Calculated properties

r2SCAN gives CrRuIr6 (P4/mmm) a Cr 3d orbital occupancy per atom of 5.0, an occupied Cr 3d band centre relative to E_F of -2.46 eV, a Ru 4d orbital occupancy per atom of 7.2, an occupied Ru 4d band centre relative to E_F of -3.45 eV, an Ir 5d orbital occupancy per atom of 7.8 and an occupied Ir 5d band centre relative to E_F of -3.85 eV.
r2SCAN predicts that Cu6GaAl (Pmm2) has an ω_p of 8.07 eV, an RMS Fermi velocity of 9.94 ×10⁵ m/s, a ρλ of 7.86 ×10⁻¹⁶ Ω m², a ħω_p,min of 7.30 eV, a plasma frequency along the direction where it is highest of 9.00 eV and a ρλ product along the best axis of 6.69 ×10⁻¹⁶ Ω m².
r2SCAN gives FePd6Bi (111) (P4/mmm) a work function φ of 4.5 eV.
r2SCAN predicts that Co3Ni5 (Cmmm) has a bulk modulus of 218 GPa.
DD-RSH-CAM predicts that a vacancy on the tellurium sublattice in MgSn5Te6 (C2/m) (8j site at (0.24, 0.16, 0.24)) (remark: further charges may be stable) has a trap level E_t − E_v (0/+2) of 0.07 eV and a trap depth E_c − E_t (0/+2) of 0.13 eV.
r2SCAN+U predicts that La6PuO12 (R-3) has a net spin moment of 0.1 Bohr magnetons per atom.
r2SCAN gives Sc6IrRuPt4 (C2/m) a formation enthalpy of -1.2 eV/atom.
PBEsol predicts that Ti2MoRu9 (P-3m1) has a C33 of 526.0 GPa, a C44 of 116.2 GPa, an isotropic Poisson ratio (VRH) of 0.300, a longitudinal acoustic velocity (polycrystalline average) of 6.516 km/s, a speed of sound (shear waves, polycrystal) of 3.482 km/s and a Debye temperature Θ_D from the average sound velocity of 482.9 K.
r2SCAN predicts that Ni7SnP2 (I4/mmm) has an orbital-resolved DOS at E_F for Ni 3d (eV⁻¹ per Ni atom) of 0.62, an orbital-resolved DOS at E_F for Sn 5s (eV⁻¹ per Sn atom) of 0.039, an orbital-resolved DOS at E_F for Sn 5p (eV⁻¹ per Sn atom) of 0.28 and an orbital-resolved DOS at E_F for P 3p (eV⁻¹ per P atom) of 0.35.
r2SCAN predicts that Ca2Pt3ZnGe4 (P-4m2) has an imaginary part of the dielectric constant due to interband transitions at 3 eV of 8.0 and an imaginary part of the dielectric constant due to interband transitions at 5 eV of 6.8.
HSE06 gives Ba3V2O3S4 (P63) a largest on-site spin moment of 1.887 Bohr magnetons.
r2SCAN predicts that Rb4AcPa3O12 (Im-3m) has a net spin magnetic moment including spin–orbit interaction of 0.00 μB per formula unit.
r2SCAN predicts that Ir3Si (I4/mcm) has a total DOS at the Fermi energy calculated with SOC of 0.58 per eV per atom and a cohesive energy E_c including the spin-orbit interaction of 6.33 eV/atom.
HSE06 predicts that MgSiN2 (R-3m) (on the lattice of MgCN2) has a calculated E_g of 0.8 eV. When unstrained MgSiN2 (Pna21) is measured, the band gap is 5.6 eV (X-ray emission and absorption).
r2SCAN predicts that non-crystalline WTaB (atomic ratio W:Ta:B = 58:5:37) (remark: a learned potential made the glass; this method failed its lab check) has a thermal conductivity κ at 100 K of 1.87 W/m·K, a thermal conductivity κ at 150 K of 2.65 W/m·K, a thermal conductivity κ at 200 K of 3.40 W/m·K, a thermal conductivity κ at 250 K of 4.14 W/m·K, a thermal conductivity κ at 400 K of 6.34 W/m·K and a thermal conductivity κ at 500 K of 7.83 W/m·K.
r2SCAN+U predicts that La2ZnFeO6 (R-3) has a net spin moment of 0.4 Bohr magnetons per atom.
r2SCAN+rVV10 gives Na2Sr3ThS6 (C2/m) a convex hull distance ΔE_hull of 14 meV/atom, a cohesive energy E_c of 4.93 eV/atom, a mass density of 3.98 g/cm³ and a DFT+SOC formation energy of -2.186 eV/atom.
r2SCAN predicts that SrGa2P2 (P21/c) has a convex hull distance ΔE_hull of 35 meV/atom, a cohesive energy E_c of 3.62 eV/atom and a mass density of 4.26 g/cm³.
r2SCAN+rVV10 gives Zr3S (P42/n) a formation enthalpy of -0.9 eV/atom.
HSE06 gives the (100) surface of W3TeO12 (P1) (ending in 2 O over O and WTe, from the bulk band edges) a surface electron affinity (EA) of 7.1 eV.
PBEsol gives bismuth-IV (Cmce) (uniaxial [010] strain of -3%, laterally clamped) a mean nearest-neighbour (NN) spacing of 3.276 Å, a minimum first-shell distance around Bi of 3.222 Å and a longest Bi–X distance (X = first-shell neighbor) of 3.685 Å.
DD-RSH-CAM predicts that an interstitial hydrogen atom in magnesium silicon phosphide (Pna21) has a trap level E_t − E_v (-1/+1) of 1.73 eV and a trap depth E_c − E_t (-1/+1) of 0.99 eV.
r2SCAN+rVV10 gives ScTi4Te8 (R-3m) a density of states at the Fermi level of 0.42 per eV per atom.
r2SCAN gives SrCuAl (P4/nmm) an ω_p of 4.92 eV, an RMS Fermi velocity of 6.16 ×10⁵ m/s, a ρλ of 13.5 ×10⁻¹⁶ Ω m², a ħω_p,min of 3.08 eV, a plasma frequency along the direction where it is highest of 5.61 eV and a ρλ product along the best axis of 10.6 ×10⁻¹⁶ Ω m².
HSE06 predicts that free holes in TbPdAs (Pnma) has a thermoelectric power (TEP) at 900 K with doping of 1e+18 per cubic centimetre of -12 μV K⁻¹, a thermoelectric power (TEP) at 900 K with doping of 1e+19 per cubic centimetre of -2 μV K⁻¹ and a thermoelectric power (TEP) at 900 K with doping of 1e+20 per cubic centimetre of 60 μV K⁻¹.
HSE06 gives tellurium-site nitrogen in CuAlTeS (Cc) a trap level E_t − E_v (-1/0) of 0.07 eV and a trap depth E_c − E_t (-1/0) of 2.41 eV.
PBEsol predicts that Hf3Ni (P4/mmm) has a calculated E_g of 0.0 eV.
r2SCAN predicts that PtAu2Sn4 (C2/m) has a width of the hyperbolic frequency range of 0.00 eV and an average interband dielectric loss factor ε″ over the 800–2500 nm band of 38.
HSE06 gives GaAl6N3P4 (R3m) a calculated lowest direct band-gap energy E_dir of 0.224 eV.
r2SCAN+rVV10 predicts that Fr2AgBiI6 (Fm-3m) has a Fr-site V_zz of 0.00 ×10²¹ V/m², an Ag-site V_zz of 0.00 ×10²¹ V/m², a Bi-site V_zz of 0.00 ×10²¹ V/m², an I-site V_zz of 46.2 ×10²¹ V/m², an I quadrupolar asymmetry parameter η_Q of 0.00 and a magnitude of e²qQ/h at the I site of 769 MHz.
PBEsol gives a neutral Ga interstitial in Co2Ga3 (P-3m1) (30-atom cell, Ga-rich) an E_f of 0.1 eV.
SevenNet-0 (machine-learned potential) gives BaBiAs (P21/m) (remark: doubtful) a lowest optical phonon frequency at Γ (imaginary shown as negative) of 26.85 cm⁻¹.